Simulation summary

According to DFT-r2SCAN, Co5Ir in P-62m has a ρ_calc of 11.81 g/cm³, an energy of cohesion of 5.11 eV/atom and a DOS at EF of 0.74 per eV per atom.

At the DFT-r2SCAN level, Eu2MgWO6 in I4/m shows a ΔHf of -3.00 eV/atom.